Calculated properties

When MgSn₃O₄ [Pmm2] is calculated with MACE-MPA-0+D3(BJ) (machine-learned potential), the unit cell volume (8 atoms) is 141.8 Å³ and the volume per atom is 17.73 Å³. We ran AM05 on Ba₃ZnHgP₄ [Cm] and found that its unit cell volume is 467.5 Å³ and its number of atoms in the cell is 18. We ran r²SCAN+U on Ba₃CeMn₂O₉ [P3̄m1] and found that its unit cell volume is 202.2 Å³, its number of formula units Z is 1 and its volume per atom is 13.48 Å³. When GaAlP₂ [R3m] is calculated with r2SCAN, the unit cell volume (hexagonal axes) is 488.5 Å³ and the number of formula units Z is 6. We ran LDA on CsRbGe₂F₆ [Pm] and found that its unit cell volume is 187.7 Å³, its number of formula units Z is 1 and its volume per atom is 18.77 Å³. When FePSe₃ [C2/m] is calculated with rev-vdW-DF2, the unit cell volume is 397.6 Å³ and the number of atoms in the cell is 20. We ran r2SCAN on CsTlCl₃ [Fm3̄m] and found that its unit cell volume is 1390 Å³ and its number of formula units Z is 8. We ran HSE06+D3(BJ) on SiTe [Cmc2₁] and found that its unit cell volume (8 atoms) is 212.3 Å³. When Gd₂HgO₄ [P3̄m1] is calculated with r2SCAN, the unit cell volume is 115.7 Å³, the number of atoms in the cell is 7 and the volume per atom is 16.53 Å³. We ran HSE06 on BaCaNH [P6₃mc] and found that its unit cell volume (8 atoms) is 154.6 Å³. When Bi₂ZnFeTe₅ [C2/m] is calculated with r²SCAN+rVV10, the unit cell volume (36 atoms) is 1112 Å³ and the volume per atom is 30.90 Å³. We ran AM05 on La₂OTe₂ [Ibam] and found that its unit cell volume is 547.3 Å³, its number of formula units Z is 4 and its volume per atom is 27.37 Å³. When NiO(OH) [Pmn21] is calculated with r²SCAN+U, the unit cell volume (8 atoms) is 59.28 Å³ and the volume per atom is 7.410 Å³. When Li₂UV₂Se₆ [C2/m] is calculated with r2SCAN, the unit cell volume (22 atoms) is 479.4 Å³. We ran HSE06 on Ba₂AgP [Fm3̄m] and found that its unit cell volume (Z = 4) is 501.8 Å³. We ran r²SCAN+U on CsMgUBr₆ [P3̄1c] and found that its unit cell volume (Z = 2) is 747.5 Å³ and its volume per atom is 41.53 Å³. We ran BLYP on CuO [P4₂/mnm] and found that its unit cell volume (8 atoms) is 102.5 Å³. We ran r²SCAN+D4 on MgCd₄O₅ [I4̄] and found that its unit cell volume is 302.7 Å³, its number of formula units Z is 2 and its volume per atom is 15.13 Å³. When H2S3 [Fdd2] is calculated with r²SCAN+D4, the unit cell volume is 750.4 Å³, the number of formula units Z is 8 and the volume per atom is 18.76 Å³. We ran r2SCAN on CoRu [Pmma] and found that its unit cell volume (Z = 2) is 48.52 Å³ and its volume per atom is 12.13 Å³. We ran r2SCAN on Pb6(BAs4O16)(AsO4) [P-4] and found that its unit cell volume is 508.5 Å³, its number of atoms in the cell is 32 and its volume per atom is 15.89 Å³. We ran r2SCAN on Ba₃ZrNb₂O₉ [P3̄m1] and found that its unit cell volume is 212.1 Å³, its number of atoms in the cell is 15 and its volume per atom is 14.14 Å³. When LiCaFeF₆ [P312] is calculated with r²SCAN+U, the unit cell volume is 111.1 Å³ and the number of formula units Z is 1. We ran GFN1-xTB (tight binding) on Ti₄GaC₃ MAX phase and found that its unit cell volume is 181.1 Å³ and its number of atoms in the cell is 16.